Calculated properties

formula & space group & method & remark & result \\
\hline
B4ReY & Cmmm & PBE & - & total magnetic moment per formula unit 0.00 μB \\
MnRh2Ta & P4/mmm & PBEsol & another spin order may be lower & total spin moment 3.90 μB per formula unit \\
B4MnY & Pbam & r2SCAN & - & net moment per formula unit 0.00 μB \\
MoO6Ta2V & R3 & vdW-DF & another spin order may be lower & total spin moment 2.98 μB/formula unit \\
Li2Ca3Ge2Te4Se2 & R-3m & r²SCAN+rVV10 & - & net moment per formula unit 0.00 μB \\
As2GeIn2 & Imm2 & r2SCAN & - & magnetic moment per formula unit 0.00 μB \\
ScCoH6 & R-3m & r2SCAN & - & total spin moment 0.00 μB per formula unit \\
BaRuFeSe6 & P312 & PBEsol & another spin order may be lower & magnetic moment 1.39 μB per formula unit \\
zinc-blende CdSe & F-43m & r²SCAN+rVV10 & - & net moment 0.00 μB/formula unit \\
CsScO2 & R-3m & r²SCAN+rVV10 & - & net magnetic moment 0.00 μB per formula unit \\
AgLi4O3 & Pmmm & HSE06 & - & total spin moment per formula unit 0.00 μB \\
GdH3NiO7S & Pnma & r²SCAN+U & the magnetic order is undecided & total spin moment 0.00 μB/formula unit \\
AgSc3 & Immm & r2SCAN & - & total magnetic moment per formula unit 0.00 μ_B \\
CoFeHf8Zn2 & I4/mmm & GAM & another spin order may be lower & total spin moment per formula unit 1.12 μB \\
IrMnRhTa & I-4m2 & r2SCAN & doubtful: it relaxed to a cell whose proportions differ from the given one's by over 8% & net magnetisation 0.00 μB per formula unit \\
MnSb2Ti3Zr3 & P-62m & r2SCAN & - & total spin moment 0.00 μB per formula unit \\
HfFeZn2 & Cmcm & r2SCAN & - & total magnetic moment per formula unit 1.97 μB \\
Cr3CsSe3 & P6_3/m & r2SCAN & - & net moment per formula unit 0.00 μB \\
AgMoO6Sr2 & P2_1/c & r2SCAN & - & total spin moment 0.00 μB per formula unit \\
Cl7K3Mg2 & I4/mmm & r²SCAN+rVV10 & - & magnetic moment per formula unit 0.00 μB \\
LiSr2ReN4 & P21/m & r²SCAN+rVV10 & - & total spin moment 0.00 μB per formula unit \\
GeO4Pb & P2/c & r2SCAN & - & magnetic moment 0.00 μB/formula unit \\
Er2RhSi3 & Fmmm & r²SCAN+rVV10 & 4f moments left out & magnetic moment 0.00 μB per formula unit \\
Er3F3OS2 & Cc & r2SCAN & 4f moments left out & net magnetic moment 0.00 μB/formula unit \\
SiVY & P4/nmm & r2SCAN & - & net magnetic moment 0.60 μB/formula unit \\
LiAlSe2 & Pna21 & r²SCAN+rVV10 & - & total spin moment 0.00 μB per formula unit \\
Ca3Ag3Zn8 & Immm & r²SCAN+rVV10 & - & total spin moment 0.00 μB per formula unit \\
Ni6O8Pb & I4/m & PBE+U & - & total spin moment 0.00 μB per formula unit \\
Co4NiPt & P2_1/m & r2SCAN & - & magnetic moment 8.62 μB per formula unit \\
1:2 ordered perovskite Ba3MgNb2O9 & - & r2SCAN & - & total magnetic moment per formula unit 0.00 μB \\
N2STi3 & P4/nmm & r2SCAN & - & magnetic moment per formula unit 0.00 μB \\
NbTc3 & P63/mmc & r2SCAN & - & total magnetic moment per formula unit 0.00 μ_B \\